{"formula": "NbAu2", "sg": "P6/mmm", "case": "+2% biaxial strain in the (0001) plane", "xc": "PBEsol+DMFT", "electronic heat capacity coefficient γ [mJ/(mol K²)]": 2.328}
{"formula": "hexagonal LaNiSb", "sg": "P6₃/mmc, No. 194", "xc": "PBEsol+DMFT", "electronic heat capacity coefficient γ [mJ/(mol K²)]": 3.696}
{"formula": "Co2Sn3Pb", "sg": "Fmm2", "xc": "PBEsol+DMFT", "electronic heat capacity coefficient γ [mJ/(mol K²)]": 11.112}
{"formula": "YRuPO", "sg": "P4/nmm", "case": "-0.5% biaxial strain in the (001) plane", "xc": "PBEsol+DMFT", "electronic heat capacity coefficient γ [mJ/(mol K²)]": 3.680}
{"formula": "NbSn2", "sg": "I4/mmm", "case": "(001) surface, 4.6 Å film", "xc": "PBEsol+DMFT", "electronic heat capacity coefficient γ [mJ/(mol K²)]": 8.241}
{"formula": "orthorhombic MoO₄W", "sg": "Imm2, No. 44", "xc": "PBEsol+DMFT", "electronic heat capacity coefficient γ [mJ/(mol K²)]": 7.842}
{"formula": "Y3Co7Pt2", "sg": "R-3m", "xc": "PBEsol+DMFT", "electronic heat capacity coefficient γ [mJ/(mol K²)]": 99.20}
{"formula": "tetragonal Al₄Ge₂NiSc₂", "sg": "I4/mmm, No. 139", "xc": "PBEsol+DMFT", "electronic heat capacity coefficient γ [mJ/(mol K²)]": 7.398}
{"formula": "Ti4Fe2As3", "sg": "Amm2", "xc": "PBEsol+DMFT", "electronic heat capacity coefficient γ [mJ/(mol K²)]": 55.935}
{"formula": "cubic AsCoPt", "sg": "F4̄3m, No. 216", "case": "fixed CoNiAs cell", "xc": "PBEsol+DMFT", "electronic heat capacity coefficient γ [mJ/(mol K²)]": 6.057}
{"formula": "cubic AlCuPtTi", "sg": "F4̄3m, No. 216", "xc": "PBEsol+DMFT", "electronic heat capacity coefficient γ [mJ/(mol K²)]": 4.100}
{"formula": "YCoIn2", "sg": "Cmcm", "xc": "PBEsol+DMFT", "electronic heat capacity coefficient γ [mJ/(mol K²)]": 12.008}
{"formula": "tetragonal Nb₂Pd", "sg": "I4/mcm, No. 140", "xc": "PBEsol+DMFT", "electronic heat capacity coefficient γ [mJ/(mol K²)]": 10.371}
{"formula": "orthorhombic B₂TaTi", "sg": "Amm2, No. 38", "xc": "PBEsol+DMFT", "electronic heat capacity coefficient γ [mJ/(mol K²)]": 3.940}
{"formula": "tetragonal PdTa (1 1 0)", "sg": "P4/mmm, No. 123", "case": "film 3.9 angstroms in thickness", "xc": "PBEsol+DMFT", "electronic heat capacity coefficient γ [mJ/(mol K²)]": 5.112}
{"formula": "tetragonal AlAu₄Ti₃", "sg": "I4/mmm, No. 139", "xc": "PBEsol+DMFT", "electronic heat capacity coefficient γ [mJ/(mol K²)]": 32.216}